rhombohedral ZnF₃ in R3̄c
functional: r2SCAN
reflectance at 450 nm: 64 %
reflectance at 550 nm: 42 %
reflectance at 633 nm: 46 %
reflectance at 650 nm: 47 %

rhombohedral W₅Nb₂ in R3̄m, +1% biaxial strain in the (0001) plane, other dimensions held
functional: r2SCAN
lowest zone-center optical phonon frequency (negative if imaginary): 139.2 cm⁻¹